r2SCAN+rVV10 shifted to the HSE06 gap predicts that C$_{11}$H$_{14}$N$_{2}$O$_{7}$S (space group P2$_{1}$, #4) has a refractive index at 589 nm (at 43° from c) of 1.58, a refractive index at 589 nm (along b) of 1.71 and a refractive index at 589 nm (at 43° from a) of 1.80.

r2SCAN shifted to the HSE06 gap predicts that octalithium plumbate (space group R-3, #148) has a refractive index at long wavelengths of 1.82, an electronic permittivity of 3.31, a refractive index at 589 nm of 1.86, a birefringence at long wavelengths of 0.043, a birefringence at 589 nm of 0.049 and a Abbe number of 26.

HSE06 + spin-orbit coupling gives hole carriers in Ba$_{2}$PtHfO$_{6}$ (space group Fm-3m, #225) a Seebeck coefficient at 600 K (doping 1e+18 per cm³) of 778 μV/K, a Seebeck coefficient at 600 K (doping 1e+19 per cm³) of 580 μV/K, a Seebeck coefficient at 600 K (doping 1e+20 per cm³) of 382 μV/K and a Seebeck coefficient at 600 K (doping 1e+21 per cm³) of 189 μV/K.

r2SCAN+rVV10 predicts that C$_{18}$H$_{4}$F$_{10}$N$_{2}$O (space group P1, #1) has a distance to the next valence band of 0.55 eV.

DFT (r2SCAN) predicts that Ta$_{2}$WRu (space group Fm-3m, #225) has a shear modulus of 130 GPa and a Young's modulus of 335 GPa.

r2SCAN+U+rVV10 gives Tl$_{2}$LaMnBr$_{8}$ (space group P-1, #2) an electrons per atom (filled shells, Mn 3d) of 5.1, a band centre from the valence band top (filled shells, Mn 3d) of -4.03 eV, an electrons per atom (filled shells, Br 4p) of 5.4 and a band centre from the valence band top (filled shells, Br 4p) of -1.79 eV.

r2SCAN + spin-orbit coupling predicts that Ba8EuB6N12 (space group Pm-3m) has an orbital moments (spins along a, Eu) of -0.074 μB.

HSE06 + spin-orbit coupling predicts that chalcopyrite magnesium silicon arsenide has a undoped Seebeck coefficient (a, 900 K) of -329 μV/K and a undoped Seebeck coefficient (c, 900 K) of -226 μV/K.

DFT (r2SCAN) gives Cs4Na2ScGaF12 (space group R-3m) a mean Bader basin volume (Cs) of 33.3 Å³, a mean Bader basin volume (Na) of 7.9 Å³, a mean Bader basin volume (Sc) of 8.1 Å³, a mean Bader basin volume (Ga) of 6.5 Å³ and a mean Bader basin volume (F) of 15.5 Å³.

DFT (r2SCAN) gives the (001) surface of GdMg2Au (space group Cmcm) a work function of 3.30 eV.

DFT (r2SCAN) gives Sc6Bi2SbTe3 (space group C2/m) (-1.5% biaxial strain in the (001) plane) a lattice constant a of 7.171 Å, a lattice constant b of 12.38 Å, a lattice constant c of 7.345 Å, a density of 6.419 g/cm³, a mean distance to the nearest neighbour of 2.914 Å and a shortest distance from Bi to its first shell of neighbours of 2.947 Å.

r2SCAN + spin-orbit coupling predicts that In$_{2}$SeS$_{2}$ (space group I4$_{1}$md, #109) has a r2SCAN gap with the coupling of 2.11 eV.

hybrid DFT (HSE06) gives MnPdTiSe$_{4}$ (space group Cm, #8) a calculated band gap of 0.00 eV.

r2SCAN+rVV10 gives EuZrI$_{6}$ (space group C2/c, #15) a field gradient Vzz (Eu) of 2.56 ×10²¹ V/m², a field gradient's asymmetry (Eu) of 0.47, a quadrupole coupling size (Eu) of 56.0 MHz, a highest NQR line (Eu) of 16.1 MHz, a field gradient Vzz (Zr) of -1.22 ×10²¹ V/m² and a field gradient's asymmetry (Zr) of 0.60.

a fit to the RPA's screening (on r2SCAN's bands) predicts that HgZn$_{2}$Te$_{3}$ (space group Cc, #9) has an inverse range of the screening of 1.15 Å⁻¹.

DFT (r2SCAN) gives Sr$_{2}$Pd$_{4}$In$_{3}$Sn (space group P-4m2, #115) a unscreened plasma energy of free electrons of 4.62 eV, a least unscreened plasma energy over polarisations of 3.37 eV, a lowest plasmon of 10.51 eV, a plasmonic quality −ε1/ε2 at 633 nm of 1.5, a sunlight absorbed by an opaque piece of 28 % and a daylight through a 10 nm film of 44 %.

r2SCAN+rVV10 gives scandium pyrogermanate (space group P2$_{1}$/c, #14) a density of 4.29 g/cm³, an energy above competing phases of 104 meV/atom and a cohesive energy of 6.06 eV/atom.

r2SCAN with HSE06 band edges gives Al on Si's site in hexagonal WSi2 (space group P6222) (in the growth that favours it most) (remark: Its formation energy is below zero at every Fermi level, so either the crystal takes up this defect in bulk, or a competing phase that would limit it isn't listed) a formation energy with Fermi level in mid gap of -0.62 eV.

DFT (r2SCAN) gives Y$_{2}$SnSi$_{2}$ (space group P4/mbm, #127) a colour CIELAB (L*) of 79, a colour CIELAB (a*) of 2, a colour CIELAB (b*) of 5 and a colour CIELAB (C*) of 5.

r2SCAN+rVV10 predicts that the Pt(111)/baddeleyite-structured HfO$_{2}$(−111) interface (remark: this method failed a lab check: a work of adhesion's change between two substrates) has a work of separation of 1.26 J/m², a work of adhesion (at most twice the metal's surface energy) of 1.26 J/m² and a contact angle of 114 degrees.

DFT (r2SCAN) predicts that Sc3AlGe2 (space group Immm) has a quadrupole coupling size (Ge) of 23.6 MHz and a highest NQR line (Ge) of 3.63 MHz.

r2SCAN+rVV10 gives Li$_{2}$PbNpCl$_{8}$ (space group P-1, #2) an electron mass (at 10° from [01−1]) of 26 m_e and an electron mass (at 10° from the normal to the bc plane) of 37 m_e.

DFT (r2SCAN) predicts that Ge(111) covered by ScAs has an interface energy of 0.37 J/m².

AMSET (on r2SCAN's bands) gives Mg$_{3}$HgS$_{4}$ (space group P-43m, #215) a mobility of electrons in the photodiode of 96.2 cm²/(V s) and a mobility of holes in the photodiode of 4.8 cm²/(V s).